Within r²SCAN, Ca3Al4Si2 (C2/m) is found to have a ħω_p of 3.00 eV, a root-mean-square Fermi velocity of 5.08 ×10⁵ m/s, a λ × ρ_0 of 29.4 ×10⁻¹⁶ Ω m², a minimum plasma frequency of 2.70 eV, a maximum plasma frequency of 3.33 eV and a ρ_0λ along the best axis of 23.5 ×10⁻¹⁶ Ω m². Within r²SCAN, HfAgAu6 (C2/m) is found to have a ħω_p of 4.79 eV, a root-mean-square Fermi velocity of 6.54 ×10⁵ m/s, a λ × ρ_0 of 15.1 ×10⁻¹⁶ Ω m², a minimum plasma frequency of 4.42 eV, a maximum plasma frequency of 5.13 eV and a ρ_0λ along the best axis of 13.9 ×10⁻¹⁶ Ω m². Within r²SCAN, Ce5AgSn3 (P63/mcm) is found to have a ħω_p of 1.31 eV, a root-mean-square Fermi velocity of 1.68 ×10⁵ m/s, a λ × ρ_0 of 56.2 ×10⁻¹⁶ Ω m², a minimum plasma frequency of 0.93 eV, a maximum plasma frequency of 1.84 eV and a ρ_0λ along the best axis of 28.9 ×10⁻¹⁶ Ω m². Sr3PdPt8 (R-3m) was studied in r²SCAN, where its ħω_p equals 3.13 eV, its root-mean-square Fermi velocity equals 3.48 ×10⁵ m/s, its λ × ρ_0 equals 20.5 ×10⁻¹⁶ Ω m², its minimum plasma frequency equals 2.24 eV, its maximum plasma frequency equals 3.49 eV and its ρ_0λ along the best axis equals 17.5 ×10⁻¹⁶ Ω m². Within r²SCAN, Fe2RhPt3 (Cmmm) is found to have a ħω_p of 4.98 eV, a root-mean-square Fermi velocity of 4.17 ×10⁵ m/s, a λ × ρ_0 of 10.5 ×10⁻¹⁶ Ω m², a minimum plasma frequency of 4.16 eV, a maximum plasma frequency of 5.84 eV and a ρ_0λ along the best axis of 7.39 ×10⁻¹⁶ Ω m². Within r²SCAN, La6GaSi2 (Immm) is found to have a ħω_p of 1.55 eV, a root-mean-square Fermi velocity of 1.84 ×10⁵ m/s, a λ × ρ_0 of 40.6 ×10⁻¹⁶ Ω m², a minimum plasma frequency of 1.27 eV, a maximum plasma frequency of 1.71 eV and a ρ_0λ along the best axis of 33.1 ×10⁻¹⁶ Ω m². Within r²SCAN, Rh4Ge3P (Pm) is found to have a ħω_p of 3.40 eV, a root-mean-square Fermi velocity of 4.98 ×10⁵ m/s, a λ × ρ_0 of 24.0 ×10⁻¹⁶ Ω m², a minimum plasma frequency of 1.70 eV, a maximum plasma frequency of 5.10 eV and a ρ_0λ along the best axis of 11.7 ×10⁻¹⁶ Ω m². Within r²SCAN, La2Pt3Ge (Fmmm) is found to have a ħω_p of 2.08 eV, a root-mean-square Fermi velocity of 3.34 ×10⁵ m/s, a λ × ρ_0 of 41.0 ×10⁻¹⁶ Ω m², a minimum plasma frequency of 1.80 eV, a maximum plasma frequency of 2.38 eV and a ρ_0λ along the best axis of 33.5 ×10⁻¹⁶ Ω m². HfTi5C5 (C2/m) was studied in r²SCAN, where its ħω_p equals 3.08 eV, its root-mean-square Fermi velocity equals 3.51 ×10⁵ m/s, its λ × ρ_0 equals 19.6 ×10⁻¹⁶ Ω m², its minimum plasma frequency equals 2.64 eV, its maximum plasma frequency equals 3.58 eV and its ρ_0λ along the best axis equals 15.3 ×10⁻¹⁶ Ω m². Within r²SCAN, L21 Fe2VSn is found to have a ħω_p of 3.47 eV, a root-mean-square Fermi velocity of 3.74 ×10⁵ m/s and a λ × ρ_0 of 17.0 ×10⁻¹⁶ Ω m². Within r2SCAN+rVV10, Y3Sb2As (P-3m1) is found to have a ħω_p of 2.27 eV, a root-mean-square Fermi velocity of 7.03 ×10⁵ m/s, a λ × ρ_0 of 67.5 ×10⁻¹⁶ Ω m², a minimum plasma frequency of 2.20 eV, a maximum plasma frequency of 2.31 eV and a ρ_0λ along the best axis of 65.4 ×10⁻¹⁶ Ω m². NiPd5Zn6 (Cmmm) was studied in r²SCAN, where its ħω_p equals 6.85 eV, its root-mean-square Fermi velocity equals 10.5 ×10⁵ m/s, its λ × ρ_0 equals 11.5 ×10⁻¹⁶ Ω m², its minimum plasma frequency equals 5.79 eV, its maximum plasma frequency equals 8.47 eV and its ρ_0λ along the best axis equals 7.62 ×10⁻¹⁶ Ω m².